Computed values

compound & symmetry & functional & result \\
\hline
WCo$_{5}$ & P$\bar{6}$2m & EAM (force field) & volume of the unit cell 71.19 Å³; number of formula units Z 1 \\
Tl$_{2}$MoO$_{4}$ (thallium molybdate) & C2 & r²SCANh & volume of the unit cell (28 atoms) 547.7 Å³ \\
ordered CsK$_{0.5}$Rb$_{0.5}$Se$_{0.5}$S$_{0.5}$ & I2$_{1}$2$_{1}$2$_{1}$ & HSE06 hybrid DFT & volume of the unit cell 1049 Å³; number of atoms in the cell 24 \\
ZnGeO2 & P4mm & rev-vdW-DF2 & volume of the unit cell (Z = 1) 60.17 Å³; volume per atom 15.04 Å³ \\